DFT results

Ti2Pd3 contact to GaP(110) | r2SCAN | interfacial energy γ 0.43 J m⁻²